First-principles data

- LaCu7O12 [Im-3], at 600 K: r2SCAN kL (no isotope scattering) 8.4 W/(m·K), CV/V 3.97 MJ/(m³ K), heat-capacity-weighted anharmonic linewidth-to-frequency ratio in percent 2.0, cubic anharmonic force as a percentage of the harmonic force at classical thermal displacements 20